Calculated properties

| Compound | Symmetry | Case | Method | Result |
|---|---|---|---|---|
| rhombohedral yttrium bismuth oxide (Y3BiO6) | No. 148 | Ta_Y defect | the study of a defect in DD-RSH-CAM (on r²SCAN's structures) | EC − ED (DD-RSH-CAM) 1.74 eV; DD-RSH-CAM acceptor ionisation energy of the defect, measured from the valence band edge 2.93 eV; DD-RSH-CAM energy separation between the deepest defect level and the nearer of the VBM and CBM 1.74 eV |
| Li4MgIn2SiTe4Se4 | P-42m | Se vacancy | the study of a defect in DD-RSH-CAM (with r²SCAN+rVV10's lattice and size correction) | EC − ED (DD-RSH-CAM) 1.21 eV; DD-RSH-CAM energy separation between the deepest anion vacancy level and the nearer band edge 0.87 eV |
| ZnIn2SnAs4 | I-42m | interstitial F | the study of a defect in DD-RSH-CAM (with r²SCAN+rVV10's lattice and size correction) | EC − ED (DD-RSH-CAM) 0.61 eV; DD-RSH-CAM acceptor ionisation energy of the defect, measured from the valence band edge 0.09 eV; DD-RSH-CAM energy separation between the deepest defect level and the nearer of the VBM and CBM 0.09 eV |
| zinc oxide | - | P_i defect | the study of a defect in DD-RSH-CAM (with r²SCAN's lattice and size correction) | EC − ED (DD-RSH-CAM) 0.14 eV; DD-RSH-CAM acceptor ionisation energy of the defect, measured from the valence band edge 3.79 eV; DD-RSH-CAM energy separation between the deepest defect level and the nearer of the VBM and CBM 1.60 eV |
| monoclinic hafnium oxide | - | Ti_Hf defect | the study of a defect in DD-RSH-CAM (with r²SCAN's lattice and size correction) | EC − ED (DD-RSH-CAM) 5.49 eV; DD-RSH-CAM acceptor ionisation energy of the defect, measured from the valence band edge 3.71 eV; DD-RSH-CAM energy separation between the deepest defect level and the nearer of the VBM and CBM 3.15 eV |